1. rhombohedral Mg2ZrPbO6 (R3, #146): DFT-r2SCAN cell volume V (hexagonal axes) 352.7 Å³, number of atoms in the cell 30
2. cubic RbW2O6 (Fd-3m, #227): PET-OMAD-S (machine-learned potential) unit cell volume (Z = 8) 1102 Å³
3. hexagonal CdCo6Ge6 (P6/mmm, #191): MACE-MPA-0 (machine-learned potential) unit cell volume 174.6 Å³, number of atoms in the cell 13, volume per atom 13.43 Å³
4. NaCa2PO (P4/mmm): WC cell volume 93.17 Å³, number of formula units Z 1
5. La4Se3O4 (Amm2): DFT-PBEsol volume of the unit cell (Z = 2) 449.2 Å³
6. rhombohedral Sc2SbTe (R3m, #160): DFT-r2SCAN cell volume (hexagonal axes, Z = 3) 309.2 Å³
7. w-AlN: RPBE cell volume 42.95 Å³, number of formula units Z 2
8. Ba2ScAuO6 (Fm-3m): r2SCAN+D3(BJ) unit cell volume 543.8 Å³, number of atoms in the cell 40, volume per atom 13.59 Å³